Simulation summary

[DFT (r2SCAN)] CaPtSi₃ (space group I4mm): flat-surface solar absorptance = 42 %, plasmonic FOM (−Re ε/Im ε) at 633 nm = 0.19, R(633 nm) = 53 %, luminous transmittance in daylight (10 nm film) = 34 %, difference in %R between polarizations (λ = 633 nm) = 24 points, middle principal plasma frequency normalised by the highest = 1
[r2SCAN+rVV10] Ba4PtHg3 (space group Im-3m): flat-surface solar absorptance = 39 %, plasmonic FOM (−Re ε/Im ε) at 800 nm = 0.96
[DFT (r2SCAN)] Ni₂InSn₃ (space group Fmm2): flat-surface solar absorptance = 34 %, plasmonic FOM (−Re ε/Im ε) at 633 nm = 0.21, R(633 nm) = 62 %, luminous transmittance in daylight (10 nm film) = 19 %, difference in %R between polarizations (λ = 633 nm) = 7 points, mean interband contribution to Im ε between 800 and 2500 nm = 48.6
[r2SCAN+rVV10] LuSiI (space group P3̄m1): flat-surface solar absorptance = 51 %, plasmonic FOM (−Re ε/Im ε) at 633 nm = 0.00, R(633 nm) = 47 %
[r2SCAN+rVV10] KNaBi₂ (space group P4/mmm): flat-surface solar absorptance = 30 %, plasmonic FOM (−Re ε/Im ε) at 555 nm = 4.86, R(555 nm) = 71 %, difference in %R between polarizations (λ = 555 nm) = 71 points, middle principal plasma frequency normalised by the highest = 1